At the r2SCAN meta-GGA level, orthorhombic GaMo<sub>3</sub>Ti<sub>4</sub> (Pmmm) shows a colour CIELAB (L*) of 81, a colour CIELAB (a*) of 0.00, a colour CIELAB (b*) of 4 and a colour CIELAB (C*) of 4.